HfNi₂Ga/β-Ga₂O₃ (100) Schottky contact; r2SCAN; interfacial energy σ: -0.99 J/m^2
Nb/ZnTe (110) Schottky contact; r2SCAN; interfacial energy σ: 0.65 J/m^2
Ti on AlGaSb2(110); r2SCAN; interfacial energy σ: -0.200 J/m^2
Ni₃Si/Si (111) Schottky contact, with segregated B; r2SCAN; interfacial energy σ: 0.60 J/m^2
Ca₅Ge₃/c-BN (001) Schottky contact; r2SCAN; interfacial energy σ: 2.69 J/m^2
Ta₂Ni/ZnSe (110) Schottky contact; r2SCAN; interfacial energy σ: 1.02 J/m^2
VAu2 on GaN(000-1); r2SCAN; interfacial energy σ: 1.34 J/m^2
NiSi/c-BN (001) Schottky contact; r2SCAN; interfacial energy σ: 3.69 J/m^2